Computed values

r²SCAN predicts that AgScI₄ in P2/m has an Eg (r2SCAN, no SOC) of 1.12 eV. r²SCAN gives CaMgHgF₆ in P4₂nm an Eg (r2SCAN, no SOC) of 3.61 eV. r²SCAN predicts that CsNaPdSb2 in Cmcm has an Eg (r2SCAN, no SOC) of 0.79 eV. r²SCAN gives KVH₂Cl₈ in P-1 an Eg (r2SCAN, no SOC) of 1.08 eV. r²SCAN predicts that HfSnO₄ in I-4m2 has an Eg (r2SCAN, no SOC) of 3.84 eV. r²SCAN predicts that RbZnAuS2 in Cmme has an Eg (r2SCAN, no SOC) of 2.10 eV. r²SCAN predicts that KTlTiF₆ in P312 has an Eg (r2SCAN, no SOC) of 4.22 eV. r²SCAN predicts that Cs₂Sr₃I₈ in C2/m has an Eg (r2SCAN, no SOC) of 4.64 eV. r²SCAN gives TlPbPO₄ in P2₁/m an Eg (r2SCAN, no SOC) of 3.58 eV. r²SCAN predicts that SrCeGe2O7 in C2 has an Eg (r2SCAN, no SOC) of 2.45 eV. r²SCAN gives CaZrN2 in R-3m an Eg (r2SCAN, no SOC) of 0.83 eV. r²SCAN gives Na₅AuSb₂ in R-3m an Eg (r2SCAN, no SOC) of 0.52 eV.